Computed values

tetragonal Ni-Ir compound Ni₂Ir in I4/mmm was studied in r2SCAN meta-GGA, where its net moment equals 0.76 μB per atom. trigonal GdMg₂MnH₈ (gadolinium magnesium manganese hydride) in P-3m1 was studied in r2SCAN meta-GGA, where its site moments (Gd) equals 6.89 μB. Within diffusion Monte Carlo on cohesion (with LDA's fixed nodes, against r²SCAN), tetragonal LiScO₂ (lithium scandium oxide) in I4₁/amd is found to have a correction by diffusion Monte Carlo to the cohesive energy of -0.05 eV per atom. monoclinic MgZrSe₃ (magnesium zirconium selenide) in P2₁/m was studied in r²SCAN+rVV10, where its mean Bader basin volume (Mg) equals 6.1 Å³, its mean Bader basin volume (Zr) equals 13.4 Å³ and its mean Bader basin volume (Se) equals 33.6 Å³.